Formula	Theory	Plasma energy in r2SCAN, with any correction for spin-orbit coupling [eV]
CrSi2-type tantalum digermanide	the bands' velocities (r²SCAN, with PBEsol's spin-orbit correction)	3.80